First-principles data

Formula, Space group, Case, Functional, Long-wave refractive index by independent particles on HSE06's bands, Long-wave birefringence by independent particles on HSE06's bands
MgTeO4, P21/c, wavelength: 193, "HSE06 with independent particles, at long wavelengths", 1.86, 0.064